Simulation summary

Q: What does PBEsol give for V3Cr2Al [P4/mmm]?
A: The unit cell volume is 75.84 Å³ and the number of formula units Z is 1.

Task: estimate the r2SCAN result for YBiV2O8 [I-4m2].
Answer: unit cell volume 331.4 Å³ and number of atoms in the cell 24

Q: What does HSE06 give for Be2SeS [I-42d]?
A: The unit cell volume is 249.8 Å³, the number of atoms in the cell is 16 and the volume per atom is 15.61 Å³.

Q: What does MACE-MPA-0 (machine-learned potential) give for VSiGe [P3212]?
A: The cell volume V is 122.1 Å³ and the number of atoms in the cell is 9.